Computed values

When Y3Mg5 (Cmmm) is calculated with r2SCAN, the mean atomic volume is 26 Å³ per atom.